Calculated properties

* La-Y-Mg compound LaYMg2 [Fm-3m]: r²SCAN reflectance (450 nm) 52 %, reflectance (550 nm) 57 %, reflectance (633 nm) 55 %, reflectance (650 nm) 55 %
* Sr-Ca-Pd-Ga compound SrCaPdGa [Amm2]: r²SCAN reflectance (450 nm) 57 %, reflectance (550 nm) 61 %, reflectance (633 nm) 56 %, reflectance (650 nm) 58 %
* LaAu6In2 [Immm]: r²SCAN reflectance (450 nm) 61 %, reflectance (550 nm) 65 %, reflectance (633 nm) 66 %, reflectance (650 nm) 66 %
* Y2RhCuAl4 [Amm2]: r²SCAN reflectance (450 nm) 49 %, reflectance (550 nm) 54 %, reflectance (633 nm) 54 %, reflectance (650 nm) 55 %
* Sc3Hf3TaN8 [R-3m]: r²SCAN reflectance (450 nm) 24 %, reflectance (550 nm) 11 %, reflectance (633 nm) 3 %, reflectance (650 nm) 4 %
* Ni2IrPt2 [R-3m]: r²SCAN reflectance (450 nm) 68 %, reflectance (550 nm) 69 %, reflectance (633 nm) 73 %, reflectance (650 nm) 75 %
* Y-Ag-In compound YAgIn [P-6m2]: r²SCAN reflectance (450 nm) 37 %, reflectance (550 nm) 50 %, reflectance (633 nm) 55 %, reflectance (650 nm) 55 %
* Ti4AlSnC2 (titanium aluminum tin carbide) [P-6m2]: r²SCAN reflectance (450 nm) 43 %, reflectance (550 nm) 47 %, reflectance (633 nm) 49 %, reflectance (650 nm) 49 %